At the r²SCAN+U level, RbLaMnWO6 (space group P21) shows a net magnetic moment of 0.00 μB/formula unit.
According to r2SCAN meta-GGA, MnFe2 (space group Cmcm) (remark: the magnetic order is undecided) has a net magnetic moment of 9.36 μB/formula unit.
At the r2SCAN meta-GGA level, Y2V2O3Se2 (space group I4/mmm) shows a net magnetic moment of 0.00 μB/formula unit.
At the r²SCAN0 level, B20 CoSi (space group P213) shows a net magnetic moment of 1.0 μB/formula unit.